Computed values

r²SCAN run on tetragonal platinum gold antimonide Pt₁₂AuSb₃ (P4/mmm) finished: cell volume (Z = 1) = 263.7 Å³, volume per atom = 16.48 Å³
GGA-PBEsol run on Rb2HCl (P4/mmm) finished: volume of the conventional unit cell (Z = 1) = 128.6 Å³
PET-OMat-S (machine-learned potential) run on cubic intermetallic Ce₃In (Pm-3m) finished: cell volume V = 113.2 Å³, number of formula units Z = 1, volume per atom = 28.31 Å³
LDA run on luzonite AlAs₄Ga₃ finished: unit cell volume = 178.8 Å³, number of formula units Z = 1
r²SCAN run on Y7AuS5 (Cmcm) finished: cell volume = 1182 Å³, number of atoms in the cell = 52
r2SCAN+rVV10 run on cubic strontium gold antimonide Sr₂AuSb (Fm-3m) finished: unit cell volume (16 atoms) = 480.8 Å³
r²SCAN run on monoclinic rubidium thorium fluoride Rb₃ThF₇ (Cm) finished: volume of the conventional unit cell (Z = 2) = 485.5 Å³
r2SCAN+D4 run on rhombohedral cobalt titanium oxide CoTiO₃ (R-3) finished: conventional cell volume (hexagonal axes) = 303.9 Å³, number of formula units Z = 6, volume per atom = 10.13 Å³
r2SCAN+rVV10 run on beta-H₂O₈P₂Ti finished: unit cell volume = 595.9 Å³, number of formula units Z = 4, volume per atom = 11.46 Å³
r²SCAN run on Mg6Pt5Ag (P2/m) finished: unit-cell volume = 189.6 Å³, number of formula units Z = 1, volume per atom = 15.80 Å³
PBE+U run on triclinic K₃MnO₇Si₂ (P-1) finished: volume of the unit cell (Z = 2) = 371.5 Å³, volume per atom = 14.29 Å³
r²SCAN run on NaGd(CN2)2 (R-3m) finished: conventional cell volume (hexagonal axes, 24 atoms) = 353.8 Å³
r²SCAN run on cubic intermetallic LiCoNiSn (F-43m) finished: unit cell volume = 213.3 Å³, number of formula units Z = 4
r²SCAN run on trigonal AlAsIn₂N₂ (P3m1) finished: volume of the unit cell (12 atoms) = 210.1 Å³
r²SCAN run on orthorhombic magnesium rhodium silicide MgRhSi₃ (Imm2) finished: unit cell volume (10 atoms) = 157.0 Å³
r2SCAN+D4 run on erlichmanite (OsS₂) finished: conventional cell volume (12 atoms) = 177.8 Å³